When Mn4AuS8 (space group F-43m) is calculated with r2SCAN, the V_zz(Au) is 0.00 ×10²¹ V/m², the V_zz(Mn) is -0.86 ×10²¹ V/m², the EFG asymmetry (Mn) is 0.00, the magnitude of the Mn quadrupole coupling constant is 6.86 MHz and the highest zero-field quadrupole resonance frequency of the Mn nuclei is 2.06 MHz.

We ran HSE06 + SOC on magnesium tetraboride (space group Pnma) and found that its undoped thermopower at 600 K with ∇T along a is 572 μV/K, its undoped thermopower at 900 K with ∇T along a is 399 μV/K, its intrinsic S_bb(600 K) is -403 μV/K, its intrinsic S_bb(900 K) is -290 μV/K, its intrinsic S_cc(600 K) is -52 μV/K and its intrinsic S_cc(900 K) is -32 μV/K.

When wurtzite-stannite copper cadmium germanium selenide is calculated with r2SCAN, the nonpolar reference energy per atom above the polar state is 209 meV atom⁻¹.

We ran HSE06 on Cl at the O position (ClO) in lead titanium oxide (space group C2/c) (Wyckoff site 8f, x = 0.14, y = 0.22, z = 0.85) and found that its donor level (+1/0) above E_v is 3.22 eV, its donor level (+1/0) below E_c is 0.63 eV, its acceptor level (0/−1) above E_v is 3.72 eV and its acceptor level (0/−1) below E_c is 0.14 eV.

We ran r²SCAN+rVV10 on SrInAlS4 (space group Cmcm) and found that its electron effective mass is 0.31 mₑ.

We ran PBEsol+DMFT at 600 K, paramagnetic on K3Na2Sr3Nb4Mo4O24 (space group C2) (double counting: following, bands: pbesol, kelvin: 600) and found that its DMFT bandgap E_g in the PM phase is 0.0 eV, its m*/m_band (DMFT) is 1.60, its γ_DMFT per f.u. is 72.3 mJ/(mol K²), its maximum persistent local moment μ_loc (one Cartesian component, paramagnetic DMFT) is 0.70 μ_B and its max. local √⟨m_z²⟩ (DMFT) is 1.78 μ_B.

When Ba7TiN6 (space group Pbcn) is calculated with r2SCAN, the r2SCAN gap without SOC is 1.60 eV.

When cubic ZnGa2O4 (100) covered by hexagonal RhTe (10-10), fit 2 is calculated with r²SCAN+rVV10, the shortest distance across the interface is 2.13 Å and the interface dipole potential is -0.958 eV.

When cesium manganese tribromide (space group P6_3/mmc) is calculated with PBEsol (remark: not the ground state), the calculated band gap is 0.8 eV.

When Mn2PdO6 (space group Pbcn) is calculated with r²SCAN+U, the shear modulus G is 127 GPa and the Young's modulus E is 320 GPa.

We ran r2SCAN on SrNb2As2 (space group I4/mmm) and found that its stiffness coefficient c11 is 135 GPa, its stiffness coefficient c12 is 97.1 GPa, its stiffness coefficient c13 is 48.2 GPa, its stiffness coefficient c33 is 118 GPa, its stiffness coefficient c44 is 29.1 GPa and its stiffness coefficient c66 is 71.1 GPa.

When FeCoPd4 (space group P4/mmm) is calculated with r2SCAN, the plasma frequency ω_p is 6.48 eV, the root mean square (RMS) electron velocity on the Fermi surface is 6.09 ×10⁵ m/s, the electrical resistivity times electron MFP is 8.52 ×10⁻¹⁶ Ω m², the ħω_p,min is 5.63 eV, the maximum plasma frequency is 6.86 eV and the product of resistivity and electron mean free path along the most favourable axis is 6.96 ×10⁻¹⁶ Ω m².

When Ca4SbAsO (space group I4mm) is calculated with r2SCAN (remark: signs depend on the cell's orientation), the second-order non-linear optical coefficient d33 is 4.19 pm/V and the second-order non-linear optical coefficient d31 is -2.64 pm/V.

We ran r²SCAN shifted to the HSE06 gap on Ba2NpF8 (space group C2/m) and found that its refractive index at 589 nm for light polarized along b is 1.58, its 589 nm refractive index along an indicatrix axis inclined at 43° to a is 1.59 and its refractive index (589 nm, 23° from c) is 1.59.

When ErAl3Ge3 (space group R-3) is calculated with HSE06, the density is 5.12 g/cm3 and the E_hull (compound itself excluded from the hull) is -2 meV atom⁻¹.

When Sr2Ir3PdSb4 (space group P-4m2) is calculated with r2SCAN, the density of states at the Fermi level is 0.49 per eV per atom.

We ran r2SCAN on MgSnSi4O10 (space group P4/ncc) and found that its calculated smallest direct gap including spin–orbit coupling (SOC) is 3.64 eV.

We ran r2SCAN on RbUNbO6 (space group Imma) and found that its mean atomic volume is 17 Å³ per atom.

We ran rev-vdW-DF2 on the neutral Zn vacancy (VZn) (8-fold site) in Mg5CuZn4 (space group P4/mmm) (simulation box of 40 atoms) and found that its density of states within about 0.4 eV of the Fermi energy is 0.294 states/eV per atom.

We ran r2SCAN on NaCa3RhO6 (space group R-3c) and found that its electron effective mass is 7.60 mₑ.

We ran r2SCAN on La2Zn3Al5 (space group P-4m2) and found that its L* is 83, its a* (CIELAB colour) is -1, its color parameter b* is 4 and its chroma C* is 4.

When Hf3Mn (space group Cmcm) is calculated with r2SCAN, the net spin moment is 0.0 μB per atom.

We ran PBEsol+DMFT at 600 K, paramagnetic on CrHfN (space group P4/nmm) (double counting: following, bands: pbesol, kelvin: 600) and found that its DMFT bandgap E_g in the PM phase is 0.0 eV, its m*/m_band (DMFT) is 1.39, its γ_DMFT per f.u. is 5.4 mJ/(mol K²), its DMFT persistent local moment is 0.41 μ_B and its DMFT local moment μ_loc (instantaneous) is 2.07 μ_B.

When Na2AgIrF8 (space group P2/m) is calculated with r2SCAN, the electron effective mass is 17.00 mₑ.